Compound & Theory & Remark & Result \\
\hline
interface between Os (0001) and YPO₄ (100) & r²SCAN+rVV10 & this method failed a lab check: a work of adhesion's change between two substrates & separation work 0.87 J m⁻²; W_adh (upper limit 2 × metal surface energy) 0.87 J m⁻²; contact angle 140 degrees \\
cubic PbS (111)/rhombohedral ZnGeO₃ (0001) stack & r²SCAN+rVV10 & - & ideal work of separation (W_sep) 0.76 J m⁻²; minimum interfacial distance 2.33 Å; interfacial dipole shift -0.71 eV \\
tetragonal CdZnTe₂ (100) [zincblende (110)]/tetragonal BaTiO₃ (110) stack, lattice match 2 & r²SCAN+rVV10 & - & ideal work of separation (W_sep) 0.659 J m⁻²; minimum interfacial distance 1.92 Å; interfacial dipole shift 0.822 eV \\
tetragonal Ta₂Ni (101)/ζ-Fe2N-type W₂C (010) stack & r²SCAN+rVV10 & - & ideal work of separation (W_sep) 5.67 J m⁻²; minimum interfacial distance 1.99 Å; work function difference (film minus the substrate) -0.352 eV \\
trigonal Tm₂O₂S (011̄1)/rhombohedral MgPdF₆ (011̄2) stack & r²SCAN+rVV10 & - & ideal work of separation (W_sep) 0.554 J m⁻²; minimum interfacial distance 2.20 Å; interfacial dipole shift -1.52 eV \\
interface between W (110) and MoN (101̄0) & r²SCAN+rVV10 & - & separation work 4.14 J m⁻²; W_adh (upper limit 2 × metal surface energy) 4.14 J m⁻²; contact angle 87 degrees; interfacial distance 1.58 Å \\
3C-Ag (100)/tetragonal MgF₂ (100) stack & r²SCAN+rVV10 & this method failed a lab check: work of separation & ideal work of separation (W_sep) 0.348 J m⁻² \\
face-centered cubic Au (111)/rhombohedral ZnPdF₆ (0001) stack & r²SCAN+rVV10 & this method failed a lab check: work of separation & ideal work of separation (W_sep) 0.771 J m⁻² \\
P63/mmc Cr2AlC(0001) on P-3m1 Sb2Te(0001) & r²SCAN+rVV10 & - & ideal work of separation (W_sep) 2.61 J m⁻²; minimum interfacial distance 2.53 Å; work function difference (film minus the substrate) 0.38 eV \\
interface between Sn (100) and WSi₂ (110) & r²SCAN+rVV10 & - & separation work 1.82 J m⁻²; W_adh (upper limit 2 × metal surface energy) 1.19 J m⁻²; contact angle 0 degrees; interfacial distance 2.46 Å \\
cubic YPd₃ (111)/rhombohedral Ba₃Nb₂O₈ (0001) stack & r²SCAN+rVV10 & this method failed a lab check: work of separation & ideal work of separation (W_sep) 1.21 J m⁻² \\
interface between Pt (111) and HfSiO₄ (101) & r²SCAN+rVV10 & this method failed a lab check: a work of adhesion's change between two substrates & separation work 1.19 J m⁻²; W_adh (upper limit 2 × metal surface energy) 1.19 J m⁻²; contact angle 116 degrees \\
interface between Pt₃Sn (111) and RuB₂ (110) & r²SCAN+rVV10 & - & separation work 3.38 J m⁻²; W_adh (upper limit 2 × metal surface energy) 3.38 J m⁻²; contact angle 12 degrees; interfacial distance 1.87 Å \\
Pbcn V2C(010) on F-43m BP(110) & r²SCAN+rVV10 & this method failed a lab check: work of separation & ideal work of separation (W_sep) 3.52 J m⁻² \\
P-4m2 AlInP2(100) [zincblende (110)] on Pm-3m SrZrO3(100), fit 3 & r²SCAN+rVV10 & - & ideal work of separation (W_sep) 1.26 J m⁻²; minimum interfacial distance 1.78 Å; interfacial dipole shift 2.03 eV \\
orthorhombic Ca₂Ge (100)/tetragonal TeO₂ (101) stack & r²SCAN+rVV10 & - & ideal work of separation (W_sep) 2.66 J m⁻²; minimum interfacial distance 2.24 Å; interfacial dipole shift -3.09 eV \\
cubic CoSi (100)/Cu3Au-type HfIr₃ (100) stack & r²SCAN+rVV10 & - & ideal work of separation (W_sep) 4.70 J m⁻²; minimum interfacial distance 2.25 Å; work function difference (film minus the substrate) -0.53 eV \\
cubic TiIr₃ (111)/face-centered cubic Pt (111) stack & r²SCAN+rVV10 & - & ideal work of separation (W_sep) 5.33 J m⁻²; minimum interfacial distance 2.70 Å; work function difference (film minus the substrate) -0.85 eV \\
I41/a BaMoO4(001) on P-42m AgIn5Se8(001) & r²SCAN+rVV10 & - & ideal work of separation (W_sep) 0.43 J m⁻²; minimum interfacial distance 2.49 Å; interfacial dipole shift -0.12 eV \\
rock-salt NiO (100)/orthorhombic LaYO₃ (100) stack & r²SCAN+rVV10 & - & ideal work of separation (W_sep) 1.17 J m⁻²; minimum interfacial distance 2.02 Å; interfacial dipole shift 0.385 eV \\
orthorhombic InBr (010)/cubic ZnTe (110) stack & r²SCAN+rVV10 & - & ideal work of separation (W_sep) 0.273 J m⁻²; minimum interfacial distance 2.59 Å; interfacial dipole shift -0.681 eV \\
interface between Sb (0001) and Hf-ended HfB₂ (0001) & r²SCAN+rVV10 & - & separation work 2.00 J m⁻²; contact angle 0 degrees; interfacial distance 2.43 Å \\
Fm-3m Rh(110) on C2/c Pd5B2(100) & r²SCAN+rVV10 & - & ideal work of separation (W_sep) 4.15 J m⁻²; minimum interfacial distance 2.04 Å; work function difference (film minus the substrate) -0.365 eV \\
half-Heusler YPtSb (100)/cubic KBr (100) stack & r²SCAN+rVV10 & - & ideal work of separation (W_sep) 0.659 J m⁻²; minimum interfacial distance 3.21 Å; interfacial dipole shift 2.02 eV \\
body-centered cubic K (110)/hexagonal CdSe (112̄0) stack & r²SCAN+rVV10 & this method failed a lab check: work of separation & ideal work of separation (W_sep) 0.718 J m⁻² \\
cubic MgAu (111)/orthorhombic AgCu₂PS₄ (010) stack & r²SCAN+rVV10 & this method failed a lab check: work of separation & ideal work of separation (W_sep) 0.792 J m⁻² \\
cubic CoSi₂ (111)/SnSe (100) [Pnma] stack & r²SCAN+rVV10 & this method failed a lab check: work of separation & ideal work of separation (W_sep) 0.68 J m⁻² \\
cubic PbF₂ (110)/tetragonal AgGaSe₂ (101) stack & r²SCAN+rVV10 & - & ideal work of separation (W_sep) 0.542 J m⁻²; minimum interfacial distance 1.86 Å; interfacial dipole shift -1.63 eV \\
fcc Cu (100)/rhombohedral ZnTiO₃ (101̄4) stack, lattice match 2 & r²SCAN+rVV10 & this method failed a lab check: work of separation & ideal work of separation (W_sep) 1.26 J m⁻² \\
hexagonal Re (0001)/t-ZrO₂ (101) stack & r²SCAN+rVV10 & this method failed a lab check: work of separation & ideal work of separation (W_sep) 1.67 J m⁻² \\
hexagonal Ru (101̄0)/hexagonal Sr (101̄1) stack & r²SCAN+rVV10 & - & ideal work of separation (W_sep) 2.59 J m⁻²; minimum interfacial distance 3.03 Å; work function difference (film minus the substrate) 2.29 eV \\
Pm-3m CuAu3(100) on I41/amd Mg2NF(001) & r²SCAN+rVV10 & this method failed a lab check: work of separation & ideal work of separation (W_sep) 1.67 J m⁻² \\